## Ca2 Mg4 Pd1 Pt3 in Amm2
r2SCAN+SOC results
remark: doubtful: it includes the strain energy of another functional's geometry
mixing energy relative to CaMg₂Pt₂ and CaMg₂Pd₂ in the I4/mmm structure: -0.758 meV per atom